compound; symmetry; theory; result
intermetallic PdCu6; R-3m; DFT-r2SCAN; "cell volume V (hexagonal axes) 252.8 Å³; number of atoms in the cell 21"
V3N (vanadium nitride); P6322; DFT-r2SCAN; "cell volume V 91.16 Å³; number of formula units Z 2; volume per atom 11.39 Å³"